DFT results

| Formula | Symmetry | Functional | Distance to the next valence band [eV] |
|---|---|---|---|
| Bi3SbO7 | C2221 | DFT-r2SCAN | 0.00 |
| calcium indate (CaIn2O4) | Fd-3m | DFT-r2SCAN | 0.00 |
| C10H16N2O3S4 | C2/c | r2SCAN+rVV10 | 0.00 |
| Pb2Br3Cl | C2/m | r2SCAN+rVV10 | 0.00 |
| C4H20N18O2 | P-1 | r2SCAN+rVV10 | 0.10 |
| LuPaO4 | P4/mmm | DFT-r2SCAN | 1.01 |
| CsRb(IO3)2 | Pm | DFT-r2SCAN | 0.60 |
| RbKLiAs | R3m | r2SCAN+rVV10 | 0.00 |
| Cs3Pb2P7O21 | P-1 | DFT-r2SCAN | 0.03 |
| CsKSe | Pnma | r2SCAN+rVV10 | 0.00 |
| Na2ZnSi2S6 | Cc | DFT-r2SCAN | 0.02 |
| tricalcium tungstate (Ca3WO6) | C2/m | DFT-r2SCAN | 0.01 |
| LiCaTa2O6F | Imma | DFT-r2SCAN | 0.00 |
| K2LiBO3 | C2 | DFT-r2SCAN | 0.02 |
| Ba2CaBi2 | P-3m1 | r2SCAN+rVV10 | 1.03 |
| GaSbO4 | Cmmm | DFT-r2SCAN | 0.60 |
| ErMoB4 | Pbam | DFT-r2SCAN | 0.00 |
| Ba3Ta6Si4O26 | P-62m | DFT-r2SCAN | 0.00 |
| barium hexafluorostannate (BaSnF6) | R-3 | DFT-r2SCAN | 0.00 |
| titanium dioxide(B) | - | DFT-r2SCAN | 0.02 |
| C8H9NO6 | Pc | r2SCAN+rVV10 | 0.00 |
| calcium tungstate (CaWO4) | P2/c | DFT-r2SCAN | 0.05 |
| C16H30N2O4 | C2 | r2SCAN+rVV10 | 0.08 |
| NaSrAlF6 | Pna21 | DFT-r2SCAN | 0.00 |